Computed values

crystal & case & theory & binding energy of the complex ($\mathrm{Sn_{Hf}}^{0}$ + $\mathrm{H_{i}}^{+}$ -> ($\mathrm{Sn_{Hf}}$-$\mathrm{H_{i}}$)$^{+}$, isolated defects minus complex) [eV] & binding energy of the complex ($\mathrm{Sn_{Hf}}^{0}$ + $\mathrm{H_{i}}^{-}$ -> ($\mathrm{Sn_{Hf}}$-$\mathrm{H_{i}}$)$^{-}$, isolated defects minus complex) [eV] & binding energy of the complex ($\mathrm{Sn_{Hf}}^{2-}$ + $\mathrm{H_{i}}^{-}$ -> ($\mathrm{Sn_{Hf}}$-$\mathrm{H_{i}}$)$^{3-}$, isolated defects minus complex) [eV] \\
\hline
monoclinic HfO$_2$ & H interstitial defect paired with Sn at the Hf position & PBE0 & 0.06 & 0.11 & -0.14 \\